Calculated properties

[r2SCAN] CuNiCo (space group P4mm), neutral cobalt-on-nickel antisite defect (next to 4 Cu and 8 Ni), simulation box of 54 atoms: average outward movement of the atoms coordinating the defect site = 0.002 angstrom, maximum displacement of a host atom from its unrelaxed position = 0.013 angstrom